Calculated properties

## potassium pertechnetate [P2<sub>1</sub>/c]
HSE06 hybrid DFT results
calculated bandgap energy: 5.0 eV

## arsenic pentoxide [C2/c]
HSE06+BSE results
n(589 nm) with excitonic effects: 2.025